First-principles data

formula & symmetry & case & method & remark & Sommerfeld parameter γ [mJ/(mol K²)] \\
\hline
Y$_{3}$NiGa$_{3}$Sn$_{2}$ & P$\bar{6}$2m & - & PBEsol+DMFT & - & 10.530 \\
Sc$_{3}$TiO & Pm$\bar{3}$m & - & PBEsol+DMFT & not the ground state & 32.835 \\
Co$_{3}$PtPd & R3m & (11$\bar{2}$0) surface plane, 5.3 Å slab & PBEsol+DMFT & - & 146.55 \\
Be$_{2}$Nb & P6/mmm & - & PBEsol+DMFT & - & 2.958 \\
NaTiSe$_{2}$ & I$\bar{4}$m2 & - & PBEsol+DMFT & - & 19.800 \\
Hf6IrCo & I4/mmm & - & PBEsol+DMFT & - & 32.656 \\
TaNb$_{2}$WC$_{4}$ & R3m & - & PBEsol+DMFT & - & 6.120 \\
CuNi & Pmma & - & PBEsol+DMFT & - & 8.244 \\